Formula; Space group; Functional; Result
Ti2TeS2; P21/m; DFT-r2SCAN; "mean Bader effective charge QB of Ti 1.60 e; mean Bader effective charge QB of Te -0.93 e; mean Bader effective charge QB of S -1.13 e"
RbTl(SeH)2; I4/m; r2SCAN+rVV10; "mean Bader effective charge QB of Rb 0.81 e; mean Bader effective charge QB of Tl 0.55 e; mean Bader effective charge QB of H -0.11 e; mean Bader effective charge QB of Se -0.57 e"
As1 Bi3 Sr6; No. 14; r2SCAN+rVV10; "mean Bader effective charge QB of Sr 1.38 e; mean Bader effective charge QB of Bi -2.06 e; mean Bader effective charge QB of As -2.12 e"
Ag1 Ga3 Pt4 Y2; No. 115; DFT-r2SCAN; "mean Bader effective charge QB of Y 1.86 e; mean Bader effective charge QB of Pt -1.21 e; mean Bader effective charge QB of Ag -0.15 e; mean Bader effective charge QB of Ga 0.42 e"
Mg2 O9 V4; No. 15; r2SCAN+U; "mean Bader effective charge QB of Mg 1.76 e; mean Bader effective charge QB of V 2.08 e; mean Bader effective charge QB of O -1.31 e"
Ag1 Ni2 Y2; No. 65; DFT-r2SCAN; "mean Bader effective charge QB of Y 1.61 e; mean Bader effective charge QB of Ni -1.04 e; mean Bader effective charge QB of Ag -1.14 e"
O4 Sc1 V1; No. 12; DFT-r2SCAN; "mean Bader effective charge QB of Sc 2.12 e; mean Bader effective charge QB of V 2.34 e; mean Bader effective charge QB of O -1.12 e"
Ca2 Na4 P4 Si1; No. 9; DFT-r2SCAN; "mean Bader effective charge QB of Na 0.82 e; mean Bader effective charge QB of Ca 1.42 e; mean Bader effective charge QB of Si 1.87 e; mean Bader effective charge QB of P -1.99 e"
Au2 Sn2 Zn3; No. 194; DFT-r2SCAN; "mean Bader effective charge QB of Au -1.04 e; mean Bader effective charge QB of Zn 0.35 e; mean Bader effective charge QB of Sn 0.52 e"
Lu5 Ni1 Pb3; No. 193; DFT-r2SCAN; "mean Bader effective charge QB of Lu 1.45 e; mean Bader effective charge QB of Ni -1.67 e; mean Bader effective charge QB of Pb -1.87 e"
N3 Na1 Ti2; No. 63; DFT-r2SCAN; "mean Bader effective charge QB of Na 0.84 e; mean Bader effective charge QB of Ti 2.03 e; mean Bader effective charge QB of N -1.63 e"
La2Ir4SnSi3; P-4m2; DFT-r2SCAN; "mean Bader effective charge QB of La 1.63 e; mean Bader effective charge QB of Ir -1.50 e; mean Bader effective charge QB of Sn 0.61 e; mean Bader effective charge QB of Si 0.71 e"
O18 Sr1 V13; No. 1; r2SCAN+U; "mean Bader effective charge QB of Sr 1.72 e; mean Bader effective charge QB of V 1.75 e; mean Bader effective charge QB of O -1.36 e"
C5H11F4N2P; P-1; r2SCAN+rVV10; "mean Bader effective charge QB of C 0.43 e; mean Bader effective charge QB of H 0.01 e; mean Bader effective charge QB of P 3.62 e; mean Bader effective charge QB of N -1.28 e; mean Bader effective charge QB of F -0.83 e"
BaMg2ZnSe4; Cmcm; r2SCAN+rVV10; "mean Bader effective charge QB of Ba 1.44 e; mean Bader effective charge QB of Mg 1.69 e; mean Bader effective charge QB of Zn 0.77 e; mean Bader effective charge QB of Se -1.40 e"
Li2 Mn1 O6 Ru1; No. 5; r2SCAN+U; "mean Bader effective charge QB of Li 0.91 e; mean Bader effective charge QB of Mn 2.01 e; mean Bader effective charge QB of Ru 2.23 e; mean Bader effective charge QB of O -1.01 e"